RuN2 (Pnnm) (uniaxial strain ε = +3% along [001]) was studied in r²SCAN, where its longest distance from N to its first shell of neighbours equals 1.329 Å and its mean transverse strain equals -0.554 %.
Within r2SCAN+D3(BJ), C8H10ClN3O (P-1) (under an applied pressure of 1.5 GPa) is found to have a longest distance from N to its first shell of neighbours of 1.346 Å and a change in volume of -8.160 %.